Simulation summary

Al3Nb4 in I4/mmm, No. 139 was studied in PBEsol+DMFT, where its coefficient of the T-linear term in the electronic heat capacity equals 16.968 mJ/(mol K²).
Within PBEsol+DMFT, Fe4Y2Si3Ge in Amm2, No. 38 is found to have a coefficient of the T-linear term in the electronic heat capacity of 26.86 mJ/(mol K²).